Computed values

formula; space group; theory; spin polarisation of the current [%]
InV2O5; Cmcm; r²SCAN+U; 100
Tl3Np2VSe6; C2/m; r²SCAN+rVV10; 100
Rb2MgU2S6; C2/m; r²SCAN+rVV10; 100
RbFeNbTe3; P2_1/m; r²SCAN+rVV10; 90